r2SCAN with HSE06 band edges gives a B-site vacancy in tetragonal Ag₂GaBS₄ in #82 (under the most favorable growth conditions for the defect) an energy of formation for net charge +3 with the electron chemical potential at the VBM of 2.30 eV, an energy of formation for net charge +2 with the electron chemical potential at the VBM of 1.74 eV, an energy of formation for net charge +1 with the electron chemical potential at the VBM of 1.90 eV, an energy of formation for net charge -1 with the electron chemical potential at the VBM of 3.29 eV and an energy of formation for net charge -3 with the electron chemical potential at the VBM of 6.05 eV.
r2SCAN with HSE06 band edges predicts that a substitutional Mg impurity at the La site in tetragonal lanthanum silver oxysulfide in #129 (under the most favorable growth conditions for the defect) (remark: The perfect crystal gains by a distortion that a defect or a carrier set off in another calculation, so it is probably unstable at 0 K, and these numbers are for the undistorted form) has an energy of formation for net charge 0 with the electron chemical potential at the VBM of 2.20 eV and an energy of formation for net charge -1 with the electron chemical potential at the VBM of 2.22 eV.
r2SCAN with HSE06 band edges predicts that Al on Zn's site in wurtsalt ZnZrN2 in P3m1 (in equilibrium with the phases into which the crystal would decompose) has an energy of formation for net charge +1 with the electron chemical potential at the VBM of -1.03 eV and an energy of formation for net charge 0 with the electron chemical potential at the VBM of 2.16 eV.
r2SCAN+rVV10 with HSE06 band edges gives a Rb-site vacancy in monoclinic Rb₃Tl₂I₅ in #12 (4i, frac. coords. 0.2 0 0.8, growth conditions minimizing the defect's E_form) (remark: further charges may be stable) an energy of formation for net charge 0 with the electron chemical potential at the VBM of 1.49 eV and an energy of formation for net charge -1 with the electron chemical potential at the VBM of 2.35 eV.
r2SCAN with HSE06 band edges predicts that a substitutional Mn impurity at the Mg site in olivine-type Mg₂GeSe₄ (Wyckoff 4a (0, 0, 0), at the chemical potential limit that most favors the defect) has an energy of formation for net charge -1 with the electron chemical potential at the VBM of 2.53 eV.
r2SCAN with HSE06 band edges predicts that Ge on the Cu site in trigonal BaCu₂GeS₄ in #152 (under the most favorable growth conditions for the defect) has an energy of formation for net charge +1 with the electron chemical potential at the VBM of 0.39 eV, an energy of formation for net charge 0 with the electron chemical potential at the VBM of 1.91 eV and an energy of formation for net charge -1 with the electron chemical potential at the VBM of 4.08 eV.
r2SCAN with HSE06 band edges gives a substitutional P impurity at the N site in rhombohedral Al₂(CN₂)₃ in #167 (in equilibrium with the competing phases the host would decompose into) (remark: further charges may be stable) an energy of formation for net charge +3 with the electron chemical potential at the VBM of 1.72 eV, an energy of formation for net charge +2 with the electron chemical potential at the VBM of 2.00 eV, an energy of formation for net charge +1 with the electron chemical potential at the VBM of 2.86 eV, an energy of formation for net charge 0 with the electron chemical potential at the VBM of 4.39 eV and an energy of formation for net charge -1 with the electron chemical potential at the VBM of 8.63 eV.
r2SCAN with HSE06 band edges predicts that a H interstitial in tetragonal barium titanium oxide in #99 (under the most favorable growth conditions for the defect) (remark: By its imaginary polar vibration the perfect crystal would distort at 0 K, and these numbers are for the undistorted form) has an energy of formation for net charge +1 with the electron chemical potential at the VBM of -1.27 eV and an energy of formation for net charge 0 with the electron chemical potential at the VBM of 2.04 eV.
r2SCAN with HSE06 band edges predicts that Ag on the Cu site in triclinic Ag₂CuAsO₄ in #1 (under the most favorable growth conditions for the defect) has an energy of formation for net charge 0 with the electron chemical potential at the VBM of -0.07 eV.
r2SCAN with HSE06 band edges gives a H interstitial in monoclinic RhSbAs in #14 (under the most favorable growth conditions for the defect) an energy of formation for net charge +1 with the electron chemical potential at the VBM of 1.16 eV, an energy of formation for net charge 0 with the electron chemical potential at the VBM of 1.74 eV and an energy of formation for net charge -1 with the electron chemical potential at the VBM of 3.08 eV.
r2SCAN with HSE06 band edges gives a substitutional Si impurity at the Al site in zinc-blende aluminum arsenide (under the most favorable growth conditions for the defect) (remark: further charges may be stable) an energy of formation for net charge +1 with the electron chemical potential at the VBM of -0.72 eV and an energy of formation for net charge -1 with the electron chemical potential at the VBM of 3.56 eV.
r2SCAN with HSE06 band edges gives a substitutional Cl impurity at the O site in monazite-type bismuth(III) arsenate (4e site at (0.16, 0.5, 0.24), most favorable growth conditions for the defect) an energy of formation for net charge +1 with the electron chemical potential at the VBM of -0.87 eV, an energy of formation for net charge 0 with the electron chemical potential at the VBM of 2.79 eV and an energy of formation for net charge -1 with the electron chemical potential at the VBM of 5.46 eV.
r2SCAN+rVV10 with HSE06 band edges predicts that a C-site vacancy in triclinic C₁₆H₁₂N₂O₈ in #2 (Wyckoff 2i, x = 0.31, y = 0.14, z = 0.06, at equilibrium with the decomposition phases) has an energy of formation for net charge 0 with the electron chemical potential at the VBM of 0.33 eV.
r2SCAN with HSE06 band edges gives an O-site vacancy in monoclinic Ba₂Sn₃O₈ in #12 (Wyckoff position 8j (0.09, 0.22, 0.89), chemical potential limit giving the lowest defect formation energy) (remark: further charges may be stable) an energy of formation for net charge +2 with the electron chemical potential at the VBM of -3.37 eV, an energy of formation for net charge +1 with the electron chemical potential at the VBM of -1.00 eV and an energy of formation for net charge 0 with the electron chemical potential at the VBM of 1.32 eV.
r2SCAN with HSE06 band edges gives Cu vacancy in AgCuGa2O4 in P-6m2 (in the growth that favours it most) an energy of formation for net charge 0 with the electron chemical potential at the VBM of 1.48 eV and an energy of formation for net charge -1 with the electron chemical potential at the VBM of 1.55 eV.
r2SCAN+rVV10 with HSE06 band edges predicts that interstitial O in BiO(IO3) in Pca21 (in equilibrium with the phases into which the crystal would decompose) has an energy of formation for net charge +2 with the electron chemical potential at the VBM of -0.19 eV, an energy of formation for net charge +1 with the electron chemical potential at the VBM of 0.64 eV, an energy of formation for net charge 0 with the electron chemical potential at the VBM of 1.77 eV, an energy of formation for net charge -1 with the electron chemical potential at the VBM of 3.61 eV and an energy of formation for net charge -2 with the electron chemical potential at the VBM of 5.10 eV.
r2SCAN+rVV10 with HSE06 band edges gives a substitutional Al impurity at the Zn site in tetragonal MgZnSn₂As₄ in #82 (under the most favorable growth conditions for the defect) an energy of formation for net charge +1 with the electron chemical potential at the VBM of -0.52 eV and an energy of formation for net charge 0 with the electron chemical potential at the VBM of 0.45 eV.
r2SCAN with HSE06 band edges predicts that Cr vacancy in C40 CrSi2 in P6222 (in the growth that favours it most) has an energy of formation for net charge -2 with the electron chemical potential at the VBM of 3.53 eV, an energy of formation for net charge -3 with the electron chemical potential at the VBM of 4.37 eV and an energy of formation for net charge -4 with the electron chemical potential at the VBM of 6.19 eV.
r2SCAN with HSE06 band edges gives S on the Cd site in rock-salt cadmium(II) sulfide in #225 (under the most favorable growth conditions for the defect) (remark: further charges may be stable) an energy of formation for net charge +2 with the electron chemical potential at the VBM of -0.13 eV.
r2SCAN with HSE06 band edges predicts that interstitial F in NH4CsF2 in Pnma (in equilibrium with the phases into which the crystal would decompose) has an energy of formation for net charge 0 with the electron chemical potential at the VBM of 3.09 eV and an energy of formation for net charge -1 with the electron chemical potential at the VBM of 5.95 eV.
r2SCAN with HSE06 band edges gives a N-site vacancy in orthorhombic Mg₂AsN₃ in #36 (8b position, fractional coordinates 0.15, 0.19, 0.41, equilibrated with the material's decomposition products) (remark: further charges may be stable) an energy of formation for net charge +3 with the electron chemical potential at the VBM of -0.47 eV, an energy of formation for net charge +2 with the electron chemical potential at the VBM of -0.85 eV, an energy of formation for net charge +1 with the electron chemical potential at the VBM of -0.73 eV and an energy of formation for net charge -1 with the electron chemical potential at the VBM of 6.96 eV.
r2SCAN+rVV10 with HSE06 band edges gives a substitutional F impurity at the Se site in cubic Tl₃VSe₄ in #217 (under the most favorable growth conditions for the defect) an energy of formation for net charge +1 with the electron chemical potential at the VBM of -0.62 eV, an energy of formation for net charge 0 with the electron chemical potential at the VBM of 0.85 eV and an energy of formation for net charge -1 with the electron chemical potential at the VBM of 2.43 eV.
r2SCAN+rVV10 with HSE06 band edges predicts that a H interstitial in monoclinic Ba₃In₂P₄ in #15 (under the most favorable growth conditions for the defect) has an energy of formation for net charge +1 with the electron chemical potential at the VBM of 0.33 eV, an energy of formation for net charge 0 with the electron chemical potential at the VBM of 1.72 eV and an energy of formation for net charge -1 with the electron chemical potential at the VBM of 1.75 eV.
r2SCAN with HSE06 band edges predicts that a Ti-site vacancy in triclinic Sr₄Zr₃TiO₁₂ in #2 (under the most favorable growth conditions for the defect) has an energy of formation for net charge -4 with the electron chemical potential at the VBM of 12.39 eV.
r2SCAN with HSE06 band edges gives a substitutional Al impurity at the Zn site in kesterite CZTSe in #82 (under the most favorable growth conditions for the defect) an energy of formation for net charge +1 with the electron chemical potential at the VBM of -0.16 eV and an energy of formation for net charge 0 with the electron chemical potential at the VBM of 0.61 eV.
r2SCAN with HSE06 band edges gives a Zn-site vacancy in trirutile zinc tantalate (under the most favorable growth conditions for the defect) an energy of formation for net charge +2 with the electron chemical potential at the VBM of 1.80 eV, an energy of formation for net charge 0 with the electron chemical potential at the VBM of 4.43 eV and an energy of formation for net charge -2 with the electron chemical potential at the VBM of 5.28 eV.
r2SCAN with HSE06 band edges gives a substitutional Sb impurity at the Si site in C40 molybdenum disilicide (under the most favorable growth conditions for the defect) (remark: further charges may be stable) an energy of formation for net charge +1 with the electron chemical potential at the VBM of 2.24 eV and an energy of formation for net charge 0 with the electron chemical potential at the VBM of 2.78 eV.
r2SCAN with HSE06 band edges gives Sr on Rb's site in RbOH·H2O in Cmc21 (in the growth that favours it most) an energy of formation for net charge +1 with the electron chemical potential at the VBM of -2.49 eV, an energy of formation for net charge 0 with the electron chemical potential at the VBM of 3.50 eV and an energy of formation for net charge -1 with the electron chemical potential at the VBM of 9.88 eV.
r2SCAN with HSE06 band edges gives the Ta self-interstitial in sulvanite-type copper tantalum sulfide (under the most favorable growth conditions for the defect) an energy of formation for net charge +3 with the electron chemical potential at the VBM of 2.63 eV.
r2SCAN with HSE06 band edges predicts that As on the P site in cubic ordered GaAs₀.₇₅P₀.₂₅ in #215 (under the most favorable growth conditions for the defect) has an energy of formation for net charge 0 with the electron chemical potential at the VBM of -0.03 eV.
r2SCAN with HSE06 band edges gives an Al-site vacancy in tetragonal Cu₂InAlS₄ in #82 (under the most favorable growth conditions for the defect) an energy of formation for net charge -3 with the electron chemical potential at the VBM of 5.50 eV.
r2SCAN+rVV10 with HSE06 band edges gives a H interstitial in monoclinic In₂Ta₃Cl₉ in #12 (under the most favorable growth conditions for the defect) an energy of formation for net charge +1 with the electron chemical potential at the VBM of 0.50 eV.